DFT results

## AgMgGe22O46 (P2/m)
r2SCANh results
remark: the magnetic order is undecided
largest atomic moment: 0.52 μB
magnetisation: 0.02 T

## InV2O6 (P21/m)
r2SCAN results
largest atomic moment: 0.39 μB
magnetisation: 0.12 T

## Sr2GeMoO6 (P4/mmm)
r2SCAN+rVV10 results
largest atomic moment: 0.74 μB
magnetisation: 0.00 T
size of the spin polarisation at Fermi level: 0.00 %
lead of parallel spins over the best other order: -77 meV per magnetic atom

## Zr2Mn3Ir (P63/mmc)
r2SCAN results
largest atomic moment: 3.28 μB
magnetisation: 0.00 T
size of the spin polarisation at Fermi level: 0.00 %
lead of parallel spins over the best other order: -21 meV per magnetic atom

## HfMnSi (Pnma)
r2SCAN results
largest atomic moment: 3.05 μB
magnetisation: 0.00 T
size of the spin polarisation at Fermi level: 0.00 %
lead of parallel spins over the best other order: -64 meV per magnetic atom

## CaNiScO4 (P21/c)
r2SCAN+U results
remark: the magnetic order is undecided
largest atomic moment: 1.09 μB
magnetisation: 0.14 T
lead of parallel spins over the best other order: 0.0 meV per magnetic atom

## NiTh2Te6 (Pm)
r2SCAN results
largest atomic moment: 0.43 μB
magnetisation: 0.00 T
size of the spin polarisation at Fermi level: 0.00 %
lead of parallel spins over the best other order: -7 meV per magnetic atom

## Cu4PdAl5O10 (C2/m)
r2SCAN results
remark: the magnetic order is undecided
largest atomic moment: 0.09 μB
magnetisation: 0.02 T
size of the spin polarisation at Fermi level: 45 %
lead of parallel spins over the best other order: 1 meV per magnetic atom

## NdCr3(BO3)4 (R32)
r2SCAN+U results
remark: 4f moments left out
largest atomic moment: 2.43 μB
magnetisation: 0.53 T
lead of parallel spins over the best other order: 1 meV per magnetic atom

## Hf2RhIn (P4/mmm)
r2SCAN results
remark: the magnetic order is undecided
largest atomic moment: 0.16 μB
magnetisation: 0.09 T
size of the spin polarisation at Fermi level: 4 %
lead of parallel spins over the best other order: 3 meV per magnetic atom

## Fe2GeO5 (Pbam)
HSE06 results
largest atomic moment: 4.03 μB
magnetisation: 0.00 T
lead of parallel spins over the best other order: -202 meV per magnetic atom

## Cs3MnCl5 (I4/mcm)
r2SCAN+U results
remark: the magnetic order is undecided
largest atomic moment: 4.31 μB
magnetisation: 0.18 T
lead of parallel spins over the best other order: 0.0 meV per magnetic atom

## Cr4SiS8 (F-43m)
r2SCAN+U results
largest atomic moment: 2.81 μB
magnetisation: 0.00 T
lead of parallel spins over the best other order: -10 meV per magnetic atom

## Mn11Pb2As6 (P-3m1)
r2SCAN results
largest atomic moment: 4.30 μB
magnetisation: 0.00 T
size of the spin polarisation at Fermi level: 0.00 %
lead of parallel spins over the best other order: -207 meV per magnetic atom

## CrPt5Si (P4/mmm)
r2SCAN results
largest atomic moment: 3.13 μB
magnetisation: 0.32 T
size of the spin polarisation at Fermi level: 61 %
lead of parallel spins over the best other order: 13 meV per magnetic atom

## Ca15Cu16CoO32 (C2/m)
r2SCAN+U results
largest atomic moment: 2.70 μB
magnetisation: 0.05 T
lead of parallel spins over the best other order: -39 meV per magnetic atom